| Formula | Symmetry | Case | Theory | Remark | Density of electronic states g(E) within roughly 0.4 eV on either side of the Fermi level [states/eV per atom] |
|---|---|---|---|---|---|
| rock-salt SnP | Fm-3m | - | HLE17 | doubtful | 0.371 |
| HfTiZn2 | Fm-3m | Au substituting for Zn, 1 in 16 | PBEsol | - | 0.688 |